crystal; space group; method; result
Be3SiB2; Ia-3; r2SCAN+rVV10; cell volume V (96 atoms) 818.9 Å³
TaTi3C2N2; P-6m2; PET-OMat-S (machine-learned potential); "volume of the unit cell 81.73 Å³; number of atoms in the cell 8"
SiB39P40; P-4; r2SCAN+rVV10; conventional cell volume (Z = 1) 941.6 Å³
NaCo2In9; P6/mmm; DFT (r2SCAN); volume of the conventional unit cell (Z = 1) 277.0 Å³